Calculated properties

[r²SCAN] Sc₃Ni₂In in P4/mmm: n(Sc 3d) per atom summed over filled states = 1.9, occupied Sc 3d band center relative to the Fermi level = -2.06 eV, n(Ni 3d) per atom summed over filled states = 8.9, occupied Ni 3d band center relative to the Fermi level = -2.10 eV, n(In 5s) per atom summed over filled states = 1.2, occupied In 5s band center relative to the Fermi level = -5.92 eV